Simulation summary

Q: What does r²SCAN give for orthorhombic Al₆Fe [Cmcm]?
A: The permittivity at 633 nm (ε1) is 4.6 and the permittivity at 633 nm (ε2) is 40.

Task: estimate the r²SCAN result for monoclinic NiZr₂GeSi [C2/m].
Answer: permittivity at 633 nm (ε1) 3.9 and permittivity at 633 nm (ε2) 20